Computed values

Q: What does HSE06 give for CsHS (cesium hydrosulfide) in P21/m, no. 11?
A: The theoretical electronic band gap is 4.23 eV.

Q: What does MACE-MPA-0 (machine-learned potential) give for Ti2P2O9 in P21/c, no. 14 (uniaxial [010] strain of +1.6%)?
A: The strain-induced change in total energy is 0.869 meV per atom and the tension-positive uniaxial stress is 1.060 GPa.